Within DFT-r2SCAN, 237Np Mössbauer spectroscopy of CaNp(PO4)2 (space group C2) is found to have an isomer shift against NpAl2 (Np) of -4 mm/s.